Hf2Nb2B3 (C2/m) by r2SCAN meta-GGA → unit cell volume 205.9 Å³, number of formula units Z 2